{"compound": "Lu2Ge2O7", "space_group": "P41212", "system": "compare: structure", "method": "DFT (LDA)", "computed LDA band gap [eV]": 3.78}